{"compound": "BaCoPaO₅", "space_group": "C2/c, monoclinic", "method": "DFT-HSE06", "computed minimum direct energy gap [eV]": 3.03, "computed band gap with SOC [eV]": 2.96}
{"compound": "joséite-B (Bi₄Te₂S)", "method": "rVV10", "ΔEf [eV per atom]": -0.2}
{"compound": "Cs₂CuCl₄", "space_group": "Pnma, orthorhombic", "method": "r2SCAN+D3", "stiffness matrix element C33 [GPa]": 28.0, "stiffness matrix element C44 [GPa]": 2.4, "stiffness matrix element C66 [GPa]": 4.5}
{"compound": "YCu₄Au₃O₁₂", "space_group": "Im3̄, cubic", "method": "DFT-r2SCAN", "stiffness matrix element C11 [GPa]": 330, "stiffness matrix element C12 [GPa]": 136, "stiffness matrix element C44 [GPa]": 101}
{"compound": "PtPb3Bi", "space_group": "P42/mnm", "method": "r2SCAN+rVV10", "R at λ = 450 nm [%]": 62, "R at λ = 550 nm [%]": 67, "R at λ = 633 nm [%]": 66, "R at λ = 650 nm [%]": 67}
{"compound": "Sr2PdPuO6", "space_group": "R-3", "method": "DFT-r2SCAN", "magnetisation μ0M [T]": 0.34}
{"compound": "Ga₈TiGe₃Br₃₂", "space_group": "C2/m, monoclinic", "method": "rev-vdW-DF2", "remark": "the magnetic order is undecided", "maximum local moment m_max [μ_B]": 1.35, "magnetisation μ0M [T]": 0.02}
{"compound": "orthorhombic Bi₂SiO₅", "space_group": "Cmc2₁, orthorhombic", "method": "DFT-r2SCAN", "stiffness matrix element C11 [GPa]": 128, "stiffness matrix element C12 [GPa]": 63.3, "stiffness matrix element C13 [GPa]": 24.7, "stiffness matrix element C22 [GPa]": 149, "stiffness matrix element C23 [GPa]": 27.5, "stiffness matrix element C33 [GPa]": 167}
{"compound": "amorphous Ag11Se60S29", "method": "r2SCAN+rVV10", "remark": "a learned potential made the glass", "mass density ρm [g/cm^3]": 4.248, "elastic modulus [GPa]": 16.498, "mean coordination number": 2.506, "average distance between bonded atoms [angstrom]": 2.406, "E_form [eV per atom]": 0.102}
{"compound": "Na₃Sm₂DySe₆", "space_group": "C2/m, monoclinic", "method": "r2SCAN+rVV10", "atomic volume [A^3/atom]": 26}
{"compound": "SrLaAgSe₂S", "space_group": "Cmcm, orthorhombic", "system": "Fe_La defect, defect formation energy minimized over growth conditions", "method": "r2SCAN+rVV10 with HSE06 band edges", "E_form at the VBM (q = +3) [eV]": 1.24, "E_form at the VBM (q = +2) [eV]": 1.12, "E_form at the VBM (q = +1) [eV]": 0.99, "E_form at the VBM (q = 0) [eV]": 1.35, "E_form at the VBM (q = -1) [eV]": 2.52, "E_form at the VBM (q = -2) [eV]": 4.78}
{"compound": "ScPt₂Al₃", "space_group": "P6/mmm, hexagonal", "system": "at the lattice parameters of YPt₂Al₃", "method": "DFT (LDA)", "D(E) averaged from about 0.2 eV below to about 0.2 eV above EF [states/eV per atom]": 0.454}